First-principles data

cubic Fe4PtPd (space group F-43m) / EAM (force field) / conventional cell volume (24 atoms): 300.4 Å³
orthorhombic LiAgF3 (space group Pnma) / r2SCAN / cell volume V (Z = 4): 262.2 Å³
orthorhombic LaZnGa (space group Imma) / PET-OMat-S (machine-learned potential) / conventional cell volume: 259.5 Å³ / number of atoms in the cell: 12
NaLiSi2 (space group C2/c) / r2SCAN / unit cell volume: 681.6 Å³ / number of atoms in the cell: 32 / volume per atom: 21.30 Å³
ScSiSe3 (space group R-3) / HSE06+D3 / unit cell volume (hexagonal axes, 30 atoms): 746.3 Å³ / volume per atom: 24.88 Å³
tetragonal SrMoO3 (space group I4/mcm) / vdW-DF2 / unit cell volume (Z = 4): 269.9 Å³ / volume per atom: 13.49 Å³
monoclinic ordered Cd0.4Hg0.4Zn0.2Se0.4S0.6 (space group Cm) / MACE-MPA-0 (machine-learned potential) / volume of the unit cell: 533.7 Å³ / number of atoms in the cell: 20
orthorhombic Hf2ZrGeO8 (space group Pmm2) / PBEsol / cell volume V (Z = 1): 128.6 Å³ / volume per atom: 10.72 Å³
PbSe (space group R-3c) / r²SCAN+rVV10 / unit-cell volume (hexagonal axes, 36 atoms): 1098 Å³ / volume per atom: 30.49 Å³
GeSb2Te4 (space group R3m) / r²SCAN+rVV10 / unit-cell volume (hexagonal axes): 656.5 Å³ / number of formula units Z: 3 / volume per atom: 31.26 Å³
Heusler Ni2MnIn / SevenNet-0 (machine-learned potential) / unit-cell volume (Z = 4): 222.5 Å³ / volume per atom: 13.90 Å³
hexagonal Hf2N2S (space group P6_3/mmc) / PET-MAD-S 1.6 (machine-learned potential) / unit cell volume (Z = 2): 141.9 Å³ / volume per atom: 14.19 Å³
Li2TiCl6 (space group P-31m) / HSE06+D3 / unit cell volume: 197.0 Å³ / number of atoms in the cell: 9
hexagonal Mg2LaTe3F (space group P-6m2) / PBE / cell volume V (Z = 1): 184.6 Å³
tetragonal Zn2YSi2 (space group P4/mmm) / HSE12 / volume of the unit cell (5 atoms): 87.97 Å³
trigonal SrWF6 (space group P312) / SCAN+rVV10 / unit cell volume (8 atoms): 130.3 Å³
monoclinic Ti5Pt (space group C2/m) / r2SCAN / unit cell volume (12 atoms): 196.6 Å³ / volume per atom: 16.38 Å³
trigonal AuCu5Br6 (space group P3m1) / GFN1-xTB (tight binding) / unit-cell volume (Z = 1): 306.0 Å³ / volume per atom: 25.50 Å³
monoclinic Hg2Zn2Se3Te (space group Pm) / LDA / volume of the conventional unit cell: 209.7 Å³ / number of formula units Z: 1 / volume per atom: 26.22 Å³
cubic Sr2AlNbO6 (space group Fm-3m) / SOGGA / conventional cell volume (40 atoms): 466.4 Å³
TaNbC2 (space group P4/mmm) / PBE / conventional cell volume: 44.90 Å³ / number of formula units Z: 1
cubic Cs2PoBr6 (space group Fm-3m) / rMS-RPBEl / unit cell volume (Z = 4): 1745 Å³
rhombohedral Na4CoGa3O8 (space group R-3m) / r²SCAN+rVV10 / unit-cell volume (hexagonal axes): 474.2 Å³ / number of formula units Z: 3
PdPt3Se8 (space group R-3) / MACE-MPA-0 (machine-learned potential) / volume of the unit cell (hexagonal axes): 720.8 Å³ / number of atoms in the cell: 36
cubic Zr6SnSb (space group Pm-3) / r2SCAN / volume of the conventional unit cell: 177.8 Å³ / number of atoms in the cell: 8
Nb2CAs MAX phase / r2SCAN / unit cell volume (8 atoms): 115.0 Å³
monoclinic Mg2PbSnS4 (space group P2/m) / PET-MAD-S 1.6 (machine-learned potential) / unit cell volume: 173.4 Å³ / number of formula units Z: 1 / volume per atom: 21.68 Å³
monoclinic Ba2BiTaO6 / PBE / unit cell volume: 323.9 Å³ / number of atoms in the cell: 20
antifluorite Ir2P / r2SCAN / unit cell volume (Z = 4): 171.7 Å³ / volume per atom: 14.31 Å³
orthorhombic Y7Ge (space group Pnma) / r2SCAN / unit cell volume (32 atoms): 1013 Å³
MnAl3 (space group Fmmm) / r2SCAN / volume of the conventional unit cell (16 atoms): 223.2 Å³
tetragonal Nb5Ru (space group P4/mmm) / HSEsol / cell volume (6 atoms): 99.92 Å³ / volume per atom: 16.65 Å³